Y3Ru2Zn4 (C2/m), +2% equibiaxial strain in (001) by DFT (r2SCAN) -> longest Y–X distance (X = first-shell neighbor) 3.848 angstrom, strain perpendicular to the (001) plane -2.043 %